{"compound": "orthorhombic Ag2 Ge1 S4 Sn1", "space_group": "No. 31", "method": "r2SCAN meta-GGA", "hole mass (along a) [m_e]": 0.20, "hole mass (along b) [m_e]": 1.3, "hole mass (along c) [m_e]": 7.0}
{"compound": "KCu3Te2", "space_group": "C2/m", "method": "r2SCAN meta-GGA", "hole mass (along b) [m_e]": 0.15, "hole mass (at 10° from a) [m_e]": 3.0, "hole mass (at 10° from the normal to the ab plane) [m_e]": 12}
{"compound": "monoclinic Cl5 Pu1 Sc1", "space_group": "No. 15", "method": "r2SCAN+rVV10", "hole mass (along [101]) [m_e]": 2.1, "hole mass (along b) [m_e]": 42}
{"compound": "C6H8N4O6S2", "space_group": "C2/c", "method": "r2SCAN+rVV10", "hole mass (along b) [m_e]": 2.0, "hole mass (along a) [m_e]": 3.5}